Simulation summary

* Al$_{2}$SeO$_{6}$ (space group P4$_{2}$/mnm): HSE06 hybrid DFT cell volume V (18 atoms) 158.6 Å³
* Mg4SnS5 (space group Immm): optB88-vdW cell volume V (Z = 2) 396.8 Å³
* MgPd$_{5}$Ag$_{2}$ (space group I4/mmm): r2SCAN+rVV10 volume of the conventional unit cell 245.7 Å³, number of formula units Z 2
* tetragonal NaCo2B2 (space group I4/mmm): r2SCAN meta-GGA volume of the unit cell (10 atoms) 126.8 Å³, volume per atom 12.68 Å³